When tetragonal RhFeSrAs2 (I-4m2) is calculated with r2SCAN meta-GGA, the hull distance is 37 meV per atom, the cohesive energy Ec is 4.26 eV atom⁻¹, the DOS(EF) is 0.76 per eV per atom, the Sommerfeld constant without mass enhancement is 8.95 mJ/(mol K²) and the ρ is 6.62 g cm⁻³. We ran r2SCAN meta-GGA on monoclinic W2AgYO8 (P2/c) and found that its vibrational contribution to the entropy at 50 K is 30 J/(mol K), its vibrational contribution to the entropy at 100 K is 85 J/(mol K), its vibrational contribution to the entropy at 200 K is 188 J/(mol K), its vibrational contribution to the entropy at 298 K is 270 J/(mol K), its vibrational contribution to the entropy at 600 K is 449 J/(mol K) and its vibrational contribution to the entropy at 1000 K is 593 J/(mol K). We ran r2SCAN+rVV10 on orthorhombic Sn2SbSe4 (Fdd2) and found that its hull distance is 85 meV per atom, its cohesive energy Ec is 3.25 eV atom⁻¹, its DOS(EF) is 0.24 per eV per atom, its Sommerfeld constant without mass enhancement is 3.92 mJ/(mol K²), its ρ is 5.70 g cm⁻³ and its formation energy E_f calculated with spin–orbit coupling (SOC) is -0.310 eV atom⁻¹. We ran r2SCAN meta-GGA on wurtzite gallium(III) antimonide (GaSb) (P63mc) and found that its wavenumber of the lowest-lying optical phonon at the Brillouin zone centre (negative if imaginary) is 41.38 cm^-1, its mean coefficient of linear thermal expansion at room temperature is 6.564 ppm/K, its basal-plane linear expansion coefficient α⊥ at room temperature is 6.269 ppm/K, its c-axis coefficient of thermal expansion (CTE) at room temperature is 7.156 ppm/K, its macroscopic Grüneisen parameter at room temperature is 0.771 and its molar heat capacity at constant pressure and 300 K is 47.72 J/(mol K). As measured, GaSb (F-43m) has a Grüneisen parameter of 0.75 (high-temperature value, thermal expansion) and a heat capacity of 11.6 cal/(mol K) (298 K, calorimetry). As measured, GaSb (zincblende, F-43m) has a linear thermal expansion coefficient of 6.9 10⁻⁶/K (300 K) and a linear thermal expansion coefficient of 6.7 10⁻⁶/K. We ran r2SCAN meta-GGA on YSc3Se2 (C2/m) and found that its hull distance is 83 meV per atom, its cohesive energy Ec is 4.74 eV atom⁻¹, its DOS(EF) is 0.43 per eV per atom, its Sommerfeld constant without mass enhancement is 6.00 mJ/(mol K²) and its ρ is 4.65 g cm⁻³. When a (110) thin film of Ni2W (~11 Å slab cut parallel to {111} of the cubic parent structure, with Fe occupying the outermost Ni sites) is calculated with PBEsol+DMFT, the Sommerfeld coefficient is 19.209 mJ/(mol K²). When Li2VO3 (C2/c) is calculated with a learned potential, quasi-harmonic to first order, at constant pressure, on a structure that the potential relaxed and DFT didn't, the constant-pressure heat capacity at room temperature from a machine-learning potential is 110.4 J/(mol K). When amorphous Ta62Ba15Zr13Ge10 oxide is calculated with r2SCAN+rVV10 (remark: a learned potential made the glass), the vibrational entropy (300 K) is 2.54 k_B per atom and the E_ZPE is 69.5 meV per atom.